{"formula": "monoclinic Na2TcI8", "sg": "C2/m", "xc": "r²SCAN+rVV10", "DOS effective mass m*_DOS (holes) [m0]": 1.3, "hole effective density of states (Nv) at 300 K [cm^-3]": 3.7e+19, "energy separation to the next valence band of the same spin [eV]": 0.37}
{"formula": "Y3IrO", "sg": "Cmcm", "case": "interstitial He", "xc": "r2SCAN", "He–host binding energy for a single guest atom [eV]": -1.68, "relaxation volume Ω_rel of an interstitial helium atom [Å^3]": 14.2, "change in total magnetization of the cell upon insertion of one He atom [μ_B]": 0.00}
{"formula": "tetragonal FeAl2O4", "sg": "I41/amd", "case": "(110) surface, terminated by half a plane of Fe over 2 O", "xc": "r²SCAN+U", "surface energy σ [J/m2]": 1.54}
{"formula": "Sn2MoO6", "sg": "P321", "xc": "r²SCAN+U", "total magnetic moment per atom [μB per atom]": 0.00}